Calculations on LiLuS2 (R-3m) with r2SCAN+rVV10 yield a total magnetic moment per atom of 0.00 μB/atom.
Calculations on Cu7Nb (Fm-3m, cubic) with r²SCAN yield a total magnetic moment per atom of 0.24 μB/atom.
With r²SCAN, we obtain for CuFePdPt (I-4m2, tetragonal) a total magnetic moment per atom of 1.00 μB/atom.
With r2SCAN+rVV10, we obtain for CuFe3Pt12 (P4/mmm, tetragonal) (remark: not the ground state) a total magnetic moment per atom of 0.85 μB/atom.
Calculations on K2O6RuSc (Amm2, orthorhombic) (on the lattice of K2TiRuO6) with HSE06 (remark: doubtful: the cells may be in different spin or electronic states, so their differences needn't come from the stated change) yield a total magnetic moment per atom of 0.22 μB/atom.
With r2SCAN+U, we obtain for Mg2Mn3O7 (P-1, triclinic) a total magnetic moment per atom of 0.00 μB/atom.
Calculations on a (11-20) film of BaMoF6 (about 11 Å thick (on the ordered crystal's own axes), with H for the outermost F) with HISS yield a total magnetic moment per atom of 0.25 μB/atom.
Calculations on Co6Ge6V (P6/mmm, hexagonal) (on the lattice of HfCo6Ge6) with GGA-PBEsol yield a total magnetic moment per atom of 0.10 μB/atom.